First-principles data

Crystal & System & Theory & Remark & Result \\
\hline
tetragonal BaTiO3 & F_{O}, at (0.5, 0.5, 0.04) on the 1b Wyckoff position & HSE06 & further charges may be stable; By its imaginary polar vibration the perfect crystal would distort at 0 K, and these numbers are for the undistorted form & emission width at 300 K (hole capture at charge 0) 0.60 eV \\
Ca10.3O62.1Al6.9Si20.7 glass & - & r²SCAN+rVV10 & a learned potential made the glass & mean Born charge (Al) 2.71 e; mean Born charge (Ca) 2.36 e; mean Born charge (O) -1.73 e; mean Born charge (Si) 3.10 e \\